Simulation summary

Q: What does r²SCAN give for Ta6V2HfC6 in Immm, No. 71?
A: The mean nearest-neighbour (NN) distance of vanadium for a coordination number of 4 is 2.142 Å.

Task: estimate the r²SCAN result for Na2CuF6 in P21/c.
Answer: heat of formation -2.1 eV atom⁻¹

Q: What does r2SCAN+rVV10 give for Ba4SiAs4 in P-43n, No. 218 (at a temperature of 600 K)?
A: The phonon thermal conductivity is 0.82 W/m·K, the isotopically pure lattice thermal conductivity is 0.82 W/m·K, the polycrystalline lattice thermal conductivity (100 nm grain size) is 0.65 W/m·K, the lattice component of thermal diffusivity is 0.66 mm²/s, the C_V/V is 1.25 MJ/(m³ K) and the anharmonic phonon linewidth as a percentage of phonon frequency (weighted by heat capacity) is 4.5.

Task: estimate the r2SCAN+U result for FeSc3O6 in R3.
Answer: ρ_calc 4.21 g cm⁻³ and energy relative to competing phases 46 meV per atom